## NaS2Tb (space group R-3m), n-type conduction
r²SCAN + spin-orbit coupling results
thermoelectric power (TEP) at 300 K with doping of 1e+18 per cubic centimetre: -533 uV/K
thermoelectric power (TEP) at 300 K with doping of 1e+19 per cubic centimetre: -336 uV/K
thermoelectric power (TEP) at 300 K with doping of 1e+20 per cubic centimetre: -154 uV/K
thermoelectric power (TEP) at 300 K with doping of 1e+21 per cubic centimetre: -42 uV/K

## KCmCl4 (space group P-1)
hybrid DFT (HSE06) results
calculated band gap: 5.94 eV